First-principles data

| Compound | Symmetry | Case | Method | Remark | Result |
|---|---|---|---|---|---|
| TiMn4Al3 | P4/mmm | - | r²SCAN | - | field gradient Vzz (Ti) 1.90 ×10²¹ V/m²; field gradient's asymmetry (Ti) 0.00; quadrupole coupling size (Ti) 11.3 MHz; highest NQR line (Ti) 2.43 MHz |
| MnFe$_{14}$Si | Cmmm | - | r²SCAN with spin–orbit coupling | - | spin magnetisation 2.41 T |
| Sr2MnO3F | P4/nmm | - | HSE | - | sizes of the largest moments within atomic spheres (Mn) 3.18 μB; sizes of the largest moments within atomic spheres (O) 0.13 μB |
| La$_2$ScHfAs$_4$ | P2/m | - | r²SCAN | - | plasma frequency 3.68 eV; rms Fermi velocity 7.23 ×10⁵ m/s; resistivity times mean free path 26.4 ×10⁻¹⁶ Ω m²; lowest plasma frequency 3.58 eV; highest plasma frequency 3.74 eV; resistivity times mean free path along best axis 25.7 ×10⁻¹⁶ Ω m² |
| CsZnScS$_3$ | R3m | - | r²SCAN+rVV10 | - | density 4.00 g/cm³; energy above competing phases 60 meV/atom; cohesive energy 4.28 eV/atom |
| CuGa2O(SeO3)3 | Pmna | - | HSE | - | calculated band gap 3.4 eV |
| BaGe$_2$P$_2$ | P4$_2$mc | neutral phosphorus monovacancy, P-rich | r²SCAN | - | unrelaxed formation energy 2.11 eV; change of net moment 1 μB |
| wurtzite gallium mononitride | - | ruthenium atom occupying a gallium lattice site | HSE | further charges may be stable | emission width at 300 K (hole capture at charge 0) 0.53 eV |